orthorhombic Ga2CaSe4 in Fddd, no. 70, Ga-site Si (Si_Ga), Wyck. 32h, x/a = 0.12, y/b = 0.26, z/c = 0.75, allowed chemical potentials that minimize the defect's E_f; r2SCAN with HSE06 band edges (remark: further charges may be stable); ΔE_f(q = +1) with the Fermi energy at the VBM -1.14 eV; ΔE_f(q = -1) with the Fermi energy at the VBM 3.86 eV
orthorhombic TaZrAs in Pnma, no. 62; r²SCAN; Zr 4d partial density of states at the Fermi level per eV per Zr atom 0.65; Ta 5d partial density of states at the Fermi level per eV per Ta atom 0.51; As 4s partial density of states at the Fermi level per eV per As atom 0.013; As 4p partial density of states at the Fermi level per eV per As atom 0.081
tetragonal La2ONBr in I-4m2, no. 119, (001) slab; r²SCAN; depth of the valence band maximum below the vacuum level in semilocal DFT 4.61 eV; depth of the conduction band minimum below the vacuum level in semilocal DFT 2.59 eV
Ba2Ru3B5 in C2; r²SCAN; resistivity–mean free path product along the worst axis 56.2 ×10⁻¹⁶ Ω m²
hexagonal SnRh2K in P6_3/mmc, no. 194; r²SCAN; modulus of rigidity 19 GPa; Young's modulus of elasticity 50 GPa
orthorhombic Ga4Cu4Hf3 in Immm, no. 71, (121) slab; r²SCAN; surface energy σ 1.7 J/m^2
monoclinic NbLi5O5 in C2/m, no. 12; r²SCAN; hole effective mass at 27° from the normal to the ab plane 1.3 m_0; m_h* (∥ b) 1.4 m_0; hole effective mass m_h* at 27° from [100] 19 m_0
orthorhombic PtNbTa6 in Amm2, no. 38; r²SCAN; cell volume per atom 17 A^3/atom
trigonal Ba3SeS2 in P-3m1, no. 164; r2SCAN+rVV10 and r2SCAN; electron polaron coupling constant α 2.09; electron polaron stabilization energy 61 meV; polaronic electron mass 0.68 m_0; Fröhlich coupling constant α for holes 2.90; hole polaron stabilization energy 85 meV; hole-polaron mass m_pol 1.8 m_0
Pd8Sn2Sb in C2/m, 121Sb Mössbauer spectrum; r²SCAN; Sb Mössbauer isomer shift with respect to InSb 1.60 mm/s; quadrupole coupling eQV_zz at the Sb site 4.16 mm/s; electric field gradient V_zz at Sb -9.48 ×10²¹ V/m²; asymmetry parameter η of the Sb EFG tensor 0.29
tetragonal Os4Ni2Ca2KP6 in I4/mmm, no. 139; r²SCAN; theoretical energy gap 0.0 eV
tetragonal Ru3VTa4 in P4/mmm, no. 123; r²SCAN; avg. Im ε_inter for λ from 800 to 2500 nm 43